Computed values

crystal  space group  functional  ωp [eV]  r.m.s. Fermi speed [×10⁵ m/s]  ρ0 × λ [×10⁻¹⁶ Ω m²]  ħω_p,min [eV]  ωp,max [eV]  resistivity scaling figure of merit ρλ for the best axis [×10⁻¹⁶ Ω m²]
SrLa2Pd  Cmcm  DFT (r2SCAN)  2.16  2.61  30.2  1.82  2.50  23.5
GaSb4Te7  No. 164  r²SCAN+rVV10  1.54  3.21  70.0  0.95  1.77  55.2
CuAgZn5  No. 123  DFT (r2SCAN)  8.82  12.8  8.31  8.36  9.05  7.94
Ca5PtAg4  No. 123  DFT (r2SCAN)  5.51  6.60  12.2  5.48  5.57  12.1